r²SCAN+rVV10 run on Br6 Li1 Sc2 (C2/c) finished: magnetic moment = 0.00 μB/atom
r²SCAN+rVV10 with HSE06 band edges run on Cs1 Te3 Tm1 Zn1 (Cmcm), antisite Tm on the Cs sublattice (remark: further charges may be stable) finished: unpaired electrons outside 4f shells (charge +2) = 0.00, unpaired electrons outside 4f shells (charge +1) = 1
r²SCAN+rVV10 run on Pd1 Rb2 Se2 (Immm) finished: energy above hull = 0.0 meV/atom, cohesive energy = 3.35 eV/atom, density = 5.02 g/cm³
r²SCAN+rVV10 run on SrZn2O3 (Immm) finished: formation energy = -2.12 eV/atom
HSE06 run on InxSc1−xTaO4 (x = 0.5) (P2/c), statistically disordered mixed crystal finished: gaps to the conduction edge at other points (near k = (0.12, 0, −0.36)) = 5.69 eV, gaps to the conduction edge at other points (near k = (0.27, 0.5, −0.36)) = 5.83 eV, gaps to the conduction edge at other points (near k = (0.05, 0.5, −0.34)) = 5.87 eV, gaps to the conduction edge at other points (near k = (0.36, 0, 0.39)) = 6.04 eV
r2SCAN run on Ga2 Si3 Sr3 (Cmcm) finished: theoretical band gap = 0.00 eV
r2SCAN run on B1 Ir1 Rh2 Zr1 (P4/mmm) finished: field gradient's asymmetry (B) = 0.00
r2SCAN run on 6H-ZnSe, 300 K finished: median free path (heat carriers) = 130 nm, median speed (heat carriers) = 2.2 km/s, median lifetime (heat carriers) = 53 ps
r2SCAN run on C1 O8 Rb3 V1 (Cm) finished: elastic constant (C11) = 39.4 GPa, elastic constant (C12) = 17.5 GPa, elastic constant (C13) = 19.4 GPa, elastic constant (C22) = 47.9 GPa, elastic constant (C23) = 25.7 GPa, elastic constant (C33) = 50.8 GPa
EAM (force field) run on PdNiAu6 (I4/mmm) finished: bulk modulus = 169 GPa
r²SCAN+rVV10 run on RaSrS2 (R-3m) finished: electron density of states mass = 1.1 m_e, effective density of conduction states at 300 K = 2.8e+19 per cm³, distance to the next conduction band = 2.87 eV, hole mass = 1.1 m_e, hole density of states mass = 1.6 m_e, effective density of valence states at 300 K = 4.9e+19 per cm³
r2SCAN run on B12 Ca1 Sn1 (Fm-3m) finished: bulk over shear modulus = 1.82, longitudinal sound speed = 9.02 km/s, transverse sound speed = 5.08 km/s, mean sound speed = 5.65 km/s, Debye temperature = 772 K, minimum lattice thermal conductivity = 2.2 W/(m K)
r²SCAN+rVV10 run on melt-quenched amorphous Ta0.57Ga0.31Hf0.12Ox (remark: a learned potential made the glass; this method failed its lab check; its conductivities tend to be low) finished: Allen-Feldman thermal conductivity (600 K) = 0.812 W/(m K)
r²SCAN+U run on Ac1 K2 O12 Pu3 (C2/m) finished: electrons per atom (filled shells, K 3p) = 6.0, band centre from the valence band top (filled shells, K 3p) = -12.59 eV, electrons per atom (filled shells, Ac 6d) = 0.9, band centre from the valence band top (filled shells, Ac 6d) = -3.34 eV, electrons per atom (filled shells, Ac 5f) = 0.4, band centre from the valence band top (filled shells, Ac 5f) = -2.45 eV
r2SCAN run on MgHgSi2P4 (I-4) finished: strongest Raman line = 71 cm-1, strongest Raman line percent of area = 19, strongest Raman line efficiency = 590 ×10⁻⁹ per cm per sr, total Raman efficiency = 3000 ×10⁻⁹ per cm per sr, mean electronic permittivity = 9.74
r²SCAN with HSE06 band edges run on enstatite (MgSiO3), antisite Mg on the Si sublattice, Wyckoff 8c, x = 0.2, y = 0.03, z = 0.84, in the chemical potential limit that most favors the defect finished: formation energy with Fermi level in mid gap = 2.10 eV